Calculated properties

compound & space group & theory & unit cell volume (hexagonal axes, Z = 3) [Å³] \\
\hline
LuUC2 & R-3m & r2SCAN & 184.3 \\